DFT results

neodymium hexaboride in #221, neutral boron vacancy (V_B); r2SCAN with the RPA's correction; formation energy of a neutral B vacancy including the random phase approximation correction 2.76 eV